Task: estimate the r2SCAN+rVV10 result for the (013) surface of DySI (Pmmn) (ending in I over Dy, I, S, S and Dy, from the bulk band edges) (remark: 4f levels left out).
Answer: surface ionisation energy 6.6 eV

Q: What does r2SCAN+U+rVV10 give for triclinic RbTiBr3 (010) (P-1, no. 2) (RbBr-terminated, with 2 Br beneath, from the bulk band edges)?
A: The surface ionisation energy is 4.2 eV.

Q: What does N12 give for a freestanding sheet of monoclinic ordered W0.4Mo0.6S2 (Cm, no. 8) (2 layers) (remark: doubtful)?
A: The surface ionisation energy is 5.3 eV.

Q: What does HSE06 hybrid DFT give for the (100) surface of Bi6Cr2O15 (Ccc2) (ending in half a plane of O over O, from the bulk band edges)?
A: The surface ionisation energy is 7.5 eV.

Q: What does HSE06 hybrid DFT give for tetragonal CuZn2AlS4 (101) (I-42m, no. 121) (terminated by a half-occupied layer of Cu, with S beneath, from the bulk band edges)?
A: The surface ionisation energy is 6.3 eV.

Q: What does HSE06 hybrid DFT give for the (011) facet of orthorhombic CaNi2O3(O2) (Pmmn, no. 59) (O-terminated, with Ni (out of NiO), O and NiO beneath, from the bulk band edges)?
A: The surface ionisation energy is 6.5 eV.

Q: What does HSE06 hybrid DFT give for the (100) facet of triclinic copper tungstate (CuWO4) (P-1, no. 2) (O-terminated, with O, CuW, O, O and O beneath, from the bulk band edges)?
A: The surface ionisation energy is 8.4 eV.

Task: estimate the r2SCAN meta-GGA result for the (310) facet of monoclinic Sb2(SeO3)2(SeO4) (C2/c, no. 15).
Answer: surface ionisation energy 6.9 eV

Q: What does r2SCAN meta-GGA give for orthorhombic ordered In0.5Ga0.5N (010) (Pmc21, no. 26) (N-terminated, with Ga beneath, from the bulk band edges)?
A: The surface ionisation energy is 6.0 eV.

Q: What does r2SCAN meta-GGA give for the (11-1) facet of monoclinic calcium metasilicate (CaSiO3) (P21/m, no. 11)?
A: The surface ionisation energy is 7.0 eV.

Q: What does HSE06 hybrid DFT give for hexagonal BaGa(BO3)F2 (10-10) (P63/m, no. 176) (terminated by a half-occupied layer of Ba, with O beneath, from the bulk band edges)?
A: The surface ionisation energy is 7.3 eV.

Q: What does r2SCAN meta-GGA give for tetragonal Li6S2Se (101) (I4/mmm, no. 139) (7.9 Å film)?
A: The surface ionisation energy is 5.3 eV.

Q: What does SOGGA give for monoclinic ordered Cd0.8Hg0.2S0.8Se0.2 (010) (Cm, no. 8) (8.3 Å film)?
A: The surface ionisation energy is 5.7 eV.

Task: estimate the r2SCAN meta-GGA result for cubic Ra2Sn (111) (Fm-3m, no. 225).
Answer: surface ionisation energy 2.1 eV

Q: What does r2SCAN meta-GGA give for tetragonal Ca2CoGe2O7 (101) (P-421m, no. 113)?
A: The surface ionisation energy is 4.1 eV.

Q: What does r2SCAN meta-GGA give for orthorhombic Ga4Al2P4S3 (010) (Pmn21, no. 31)?
A: The surface ionisation energy is 6.5 eV.

Q: What does r2SCAN meta-GGA give for rhombohedral Ba3W2O9 (01-12) (R-3c, no. 167)?
A: The surface ionisation energy is 6.3 eV.

Task: estimate the r2SCAN+rVV10 result for tetragonal Ba3GeO (001) (I4/mcm, no. 140) (terminated by a half-occupied layer of Ba2O, with BaGe beneath, from the bulk band edges).
Answer: surface ionisation energy 2.2 eV

Task: estimate the r2SCAN+rVV10 result for laurionite-type BaHOCl (010) (11.9 Å film).
Answer: surface ionisation energy 5.8 eV

Q: What does HSE06 hybrid DFT give for monoclinic Rb4Zr6CCl18 (001) (C2/m, no. 12) (Rb2Cl6-terminated, with 3 Zr beneath, from the bulk band edges)?
A: The surface ionisation energy is 5.2 eV.

Task: estimate the r2SCAN+rVV10 result for tetragonal Cu2BeI4 (101) (I-42m, no. 121).
Answer: surface ionisation energy 5.4 eV

Q: What does DFT (PBEsol) give for the (11-20) surface of CsRbZn2P2 (P-3m1) (4.1 Å film)?
A: The surface ionisation energy is 2.9 eV.

Task: estimate the HSE06 hybrid DFT result for the (10-11) surface of Be3N2 (P63/mmc) (ending in half a plane of N over 2 Be, from the bulk band edges).
Answer: surface ionisation energy 5.7 eV

Q: What does BEEF-vdW give for monoclinic Cs5H4Br (100) (C2/m, no. 12) (13.2 Å film)?
A: The surface ionisation energy is 3.3 eV.